formula; space group; functional; result
Cu3 S2 Se2 Ta1; Cmm2, no. 35; DFT-HSE06; unit-cell volume (16 atoms) 363.0 Å³
I8 Mn3 V1; R-3m, no. 166; r2SCAN+U+rVV10; unit cell volume (hexagonal axes, 36 atoms) 1215 Å³
Au7 Ca2 Zn12; P-3, no. 147; DFT-r2SCAN; unit cell volume (Z = 1) 381.1 Å³
Nb5 Sb1; Cmmm, no. 65; DFT (LDA); "cell volume V 214.4 Å³; number of formula units Z 2"
BaSrAl4S8; C222; DFT-PBEsol; "unit cell volume 669.9 Å³; number of atoms in the cell 28; volume per atom 23.92 Å³"
Mo1 Ni1; Pm-3m, no. 221; DFT-r2SCAN; unit cell volume (2 atoms) 26.28 Å³
cubic Li3Bi; -; DFT-r2SCAN; volume of the unit cell (Z = 4) 303.6 Å³
Cd1 Te4 Zn3; P-43m, no. 215; MACE-MPA-0+D3(BJ) (machine-learned potential); "unit cell volume 241.4 Å³; number of formula units Z 1"
I4 Mn1 Ni1; Imma, no. 74; r2SCAN+U; "unit cell volume 794.4 Å³; number of atoms in the cell 24; volume per atom 33.10 Å³"
Ag3 Al4 Ga2; P-1, no. 2; DFT-r2SCAN; "volume of the unit cell 149.6 Å³; number of formula units Z 1; volume per atom 16.62 Å³"
Cu4ZnCdO8; F-43m; DFT-PBEsol; "cell volume 601.4 Å³; number of formula units Z 4"
Ta3Al2; P4/mbm; DFT-r2SCAN; "unit cell volume (Z = 2) 167.5 Å³; volume per atom 16.75 Å³"
Ca2FeAlO5; P1; DFT-r2SCAN; unit cell volume (18 atoms) 213.1 Å³
Hf3 Mo1 N2; C2, no. 5; PET-OMAD-S (machine-learned potential); conventional cell volume (Z = 2) 171.2 Å³
CaO2; C2/c; DFT-r2SCAN; "unit-cell volume 151.7 Å³; number of formula units Z 4; volume per atom 12.64 Å³"
Al18 In17 P36 Si1; Pm, no. 6; r2SCANh; "unit cell volume 1629 Å³; number of formula units Z 1"
Zr3RhNi2; P4/mmm; DFT-r2SCAN; "volume of the conventional unit cell (Z = 1) 100.6 Å³; volume per atom 16.77 Å³"
B2 Sc3; P-6m2, no. 187; DFT-r2SCAN; "cell volume 79.20 Å³; number of atoms in the cell 5; volume per atom 15.84 Å³"
Mo3 Nb1; P4/mmm, no. 123; DFT (LDA); unit-cell volume (Z = 1) 61.94 Å³
KSb(CO3)2; C2/c; DFT-r2SCAN; unit cell volume (40 atoms) 603.2 Å³
O4 Si1 Ti1; P21/c, no. 14; DFT-PBE; conventional cell volume (12 atoms) 111.6 Å³
Mg2SnTe3; Immm; DFT-PBE; "cell volume 347.3 Å³; number of formula units Z 2; volume per atom 28.94 Å³"
B2 Sc1 V1; Pmn21, no. 31; PET-OMAD-S (machine-learned potential); "volume of the conventional unit cell 84.94 Å³; number of atoms in the cell 8"
LaMnAsSe; Pmmn; DFT-r2SCAN; "volume of the conventional unit cell (Z = 2) 202.2 Å³; volume per atom 25.27 Å³"
Pt4ZnGe2; P4/mmm; PET-OMat-S (machine-learned potential); cell volume V (7 atoms) 112.6 Å³
Cs1 F6 Rb1 Zr1; P3m1, no. 156; DFT-PBEsol; "conventional cell volume 164.6 Å³; number of atoms in the cell 9"
Sr3AsBrCl2; P4/mmm; r2SCAN+rVV10; "unit cell volume 228.1 Å³; number of formula units Z 1"
Cs3 Cu2 O4; Cmcm, no. 63; DFT-r2SCAN; volume of the conventional unit cell (36 atoms) 730.4 Å³
C16H16BeN2O3; P-1; r2SCAN+rVV10; "unit cell volume (Z = 2) 696.2 Å³; volume per atom 9.160 Å³"
Ga2Al3P5; I-4m2; DFT (LDA); "volume of the conventional unit cell 399.0 Å³; number of formula units Z 2; volume per atom 19.95 Å³"
Cl3 Rb5 Te1; R3m, no. 160; DFT-r2SCAN; "cell volume V (hexagonal axes) 1042 Å³; number of atoms in the cell 27"
Ir1 P3 Si3; P1, no. 1; DFT-r2SCAN; cell volume V (7 atoms) 116.8 Å³